Computed values

SrY2O4 (space group Pnma), temperature: 600, mass of: Sr, mass: 137.3
functional: Boltzmann equation in r2SCAN, with Sr's mass set to 137.3
relative coherence contribution to the lattice thermal conductivity at 600 K (BTE, r2SCAN, one element's mass changed): 25.63 %
four-phonon contribution to the total scattering rate of heat-carrying phonons at 600 K with one element's mass modified (BTE, r2SCAN): 16.4 %
phonon mean free path at 50% cumulative lattice thermal conductivity at 600 K (BTE, r2SCAN, one element's mass changed): 6.4 nm
r2SCAN phonon thermal conductivity in the a direction at 600 K from Boltzmann transport theory with one element's mass artificially altered: 1.63 W/m·K
b-axis lattice thermal conductivity at 600 K (BTE, r2SCAN) with the atomic mass of one element changed: 3.35 W/m·K
r²SCAN Boltzmann transport lattice thermal conductivity κ$_{lat}$ along c at 600 K with an artificial mass for one element: 1.44 W/m·K